Within r2SCAN shifted to the HSE06 gap, AlY2F9 (P-3m1) is found to have a n(0) of 1.36, an ε_inf of 1.86, a n at 589 nm of 1.37, an optical birefringence (λ → ∞) of 0.005, a birefringence at 589 nm of 0.005 and a ν_d of 100.

Within r2SCAN+rVV10 shifted to the HSE06 gap, EuCl2·2H2O (C2/c) is found to have a n(0) of 1.69, an ε_inf of 2.85, a n at 589 nm of 1.71, an optical birefringence (λ → ∞) of 0.050, a birefringence at 589 nm of 0.052 and a ν_d of 40.

ZnFeO5P (Cc) was studied in r2SCAN+U shifted to the HSE06 gap, where its n(0) equals 1.85, its ε_inf equals 3.42, its n at 589 nm equals 1.90, its optical birefringence (λ → ∞) equals 0.171, its birefringence at 589 nm equals 0.206 and its ν_d equals 21.

Within r2SCAN+rVV10 shifted to the HSE06 gap, C8H16BaN4O9S2 (P-1) is found to have a n(0) of 1.79, an ε_inf of 3.21, a n at 589 nm of 1.84, an optical birefringence (λ → ∞) of 0.363, a birefringence at 589 nm of 0.416 and a ν_d of 20.

NaK4Cl5 (R-3m) was studied in r2SCAN+rVV10 shifted to the HSE06 gap, where its n(0) equals 1.56, its ε_inf equals 2.42, its n at 589 nm equals 1.57, its optical birefringence (λ → ∞) equals 0.001, its birefringence at 589 nm equals 0.002 and its ν_d equals 51.

Sn2CoBa3O9 (P-3m1) was studied in r2SCAN+U shifted to the HSE06 gap, where its n(0) equals 2.45, its ε_inf equals 5.99, its n at 589 nm equals 2.79, its optical birefringence (λ → ∞) equals 0.059, its birefringence at 589 nm equals 0.996 and its direct-transition absorption onset at α = 1 × 10⁴ cm⁻¹ equals 1.73 eV.

Within r2SCAN shifted to the HSE06 gap, Zn2TlF5 (Cmcm) is found to have a n(0) of 1.70, an ε_inf of 2.88, a n at 589 nm of 1.73, an optical birefringence (λ → ∞) of 0.014, a birefringence at 589 nm of 0.019 and a ν_d of 34.

Within r2SCAN shifted to the HSE06 gap, As2Te2O9 (Cc) is found to have a n(0) of 1.98, an ε_inf of 3.90, a n at 589 nm of 2.03, an optical birefringence (λ → ∞) of 0.100, a birefringence at 589 nm of 0.115 and a ν_d of 27.